{"formula": "LiYAuAl", "sg": "F-43m", "xc": "r²SCAN shifted to the HSE06 gap", "refractive index extrapolated to infinite wavelength": 4.43, "high-frequency dielectric constant": 19.7, "n at 589 nm": 4.02, "photon energy hν at the 1 per micron onset of direct absorption [eV]": 1.41, "calculated offset of the absorption onset above the band gap [eV]": 1.00, "photon energy hν at the 10 per micron onset of direct absorption [eV]": 1.44}
{"formula": "PrTeI", "sg": "Pmmn", "xc": "r²SCAN+rVV10 shifted to the HSE06 gap", "refractive index extrapolated to infinite wavelength": 2.70, "high-frequency dielectric constant": 7.31, "n at 589 nm": 2.80, "birefringence in the long-wavelength limit": 0.335, "double refraction for 589 nm light": 0.193, "photon energy hν at the 1 per micron onset of direct absorption [eV]": 1.07}
{"formula": "InRa₂O₃Br", "sg": "P4/nmm", "xc": "r²SCAN shifted to the HSE06 gap", "refractive index extrapolated to infinite wavelength": 1.97, "high-frequency dielectric constant": 3.89, "n at 589 nm": 2.03, "birefringence in the long-wavelength limit": 0.012, "double refraction for 589 nm light": 0.014, "Abbe number V_d": 23}
{"formula": "NbAgO₃", "sg": "Pm-3m", "xc": "r²SCAN shifted to the HSE06 gap", "refractive index extrapolated to infinite wavelength": 2.42, "high-frequency dielectric constant": 5.84, "n at 589 nm": 2.56, "Abbe number V_d": 12, "photon energy hν at the 1 per micron onset of direct absorption [eV]": 3.02, "calculated offset of the absorption onset above the band gap [eV]": 0.30}
{"formula": "CuNaH₃", "sg": "P-1", "xc": "r²SCAN shifted to the HSE06 gap", "refractive index extrapolated to infinite wavelength": 1.92, "high-frequency dielectric constant": 3.69, "n at 589 nm": 2.09, "birefringence in the long-wavelength limit": 0.388, "double refraction for 589 nm light": 0.591, "photon energy hν at the 1 per micron onset of direct absorption [eV]": 2.81}
{"formula": "LaGeN₂", "sg": "C2/c", "xc": "r²SCAN shifted to the HSE06 gap", "refractive index extrapolated to infinite wavelength": 2.63, "high-frequency dielectric constant": 6.90, "n at 589 nm": 2.87, "birefringence in the long-wavelength limit": 0.149, "double refraction for 589 nm light": 0.238, "photon energy hν at the 1 per micron onset of direct absorption [eV]": 2.27}
{"formula": "C₁₀H₁₃NO₃", "sg": "P-1", "xc": "r²SCAN+rVV10 shifted to the HSE06 gap", "refractive index extrapolated to infinite wavelength": 1.76, "high-frequency dielectric constant": 3.09, "n at 589 nm": 1.83, "birefringence in the long-wavelength limit": 0.432, "double refraction for 589 nm light": 0.560, "Abbe number V_d": 11}
{"formula": "TlS2O6F2", "sg": "P-3", "xc": "r²SCAN+rVV10 shifted to the HSE06 gap", "refractive index extrapolated to infinite wavelength": 1.72, "high-frequency dielectric constant": 2.98, "n at 589 nm": 1.80, "birefringence in the long-wavelength limit": 0.076, "double refraction for 589 nm light": 0.181, "photon energy hν at the 1 per micron onset of direct absorption [eV]": 1.39}
{"formula": "OsAg₃I₂F₆", "sg": "C2/m", "xc": "r²SCAN shifted to the HSE06 gap", "refractive index extrapolated to infinite wavelength": 1.98, "high-frequency dielectric constant": 3.94, "n at 589 nm": 2.19, "birefringence in the long-wavelength limit": 0.108, "double refraction for 589 nm light": 0.199, "photon energy hν at the 1 per micron onset of direct absorption [eV]": 2.03}
{"formula": "Sr4AsPBr2", "sg": "P2/m", "xc": "r²SCAN+rVV10 shifted to the HSE06 gap", "refractive index extrapolated to infinite wavelength": 2.29, "high-frequency dielectric constant": 5.23, "n at 589 nm": 2.60, "birefringence in the long-wavelength limit": 0.022, "double refraction for 589 nm light": 0.154, "photon energy hν at the 1 per micron onset of direct absorption [eV]": 2.27}
{"formula": "V₂SrSiO₈", "sg": "P-3", "xc": "r²SCAN shifted to the HSE06 gap", "refractive index extrapolated to infinite wavelength": 1.96, "high-frequency dielectric constant": 3.85, "n at 589 nm": 2.01, "birefringence in the long-wavelength limit": 0.048, "double refraction for 589 nm light": 0.047, "Abbe number V_d": 26}
{"formula": "AlGeTe3", "sg": "P-31m", "xc": "r²SCAN+rVV10 shifted to the HSE06 gap", "refractive index extrapolated to infinite wavelength": 3.29, "high-frequency dielectric constant": 10.8, "n at 589 nm": 4.23, "birefringence in the long-wavelength limit": 0.645, "double refraction for 589 nm light": 1.169, "photon energy hν at the 1 per micron onset of direct absorption [eV]": 1.88}